Computed values

Formula	Space group	System	Functional	Result
Hg3AsSe4Br	P63mc	-	r2SCAN+rVV10 shifted to the HSE06 gap	calculated E_onset − E_g 0.28 eV; lowest photon energy with direct absorption coefficient α_dir ≥ 10 μm⁻¹ 2.56 eV; direct absorption coefficient at 589 nm 0.00 per μm; ideal solar cell efficiency for a 0.5 μm thick absorber with direct absorption only 15.7 %
Ti6PdAu	Pm-3	In_Pd, 1 in 4	hybrid DFT (HSE06)	electronic DOS in a window of about ±0.4 eV centered on the Fermi energy 0.695 states/eV per atom